First-principles data

Within r2SCAN, Mn7InN2 (P4/mmm) is found to have a magnetic moment per formula unit of 2.59 μB. Within r2SCAN, Ta$_{2}$ON$_{2}$ (Cmcm) is found to have a net magnetic moment of 0.00 μB/formula unit. Bi$_{2}$CdMnO$_{6}$ (R3) was studied in r2SCAN+U (remark: the magnetic order is undecided), where its total magnetization per formula unit equals 3.0 μB. Within r2SCAN+rVV10, Tl$_{2}$C$_{15}$F$_{2}$ (Pm) is found to have a net magnetic moment of 0.00 μB/formula unit.